r2SCAN+rVV10 gives RbBa₄Sb₃O [I4/mcm] a unit cell volume (36 atoms) of 1320 Å³.

vdW-DF-C09 gives PtSeS [P3̄m1] a cell volume (Z = 2) of 113.6 Å³ and a volume per atom of 18.94 Å³.